First-principles data

Calculations on HfNiIr (P6_3/mmc) with r2SCAN yield a cell volume V of 88.20 Å³ and a number of atoms in the cell of 6.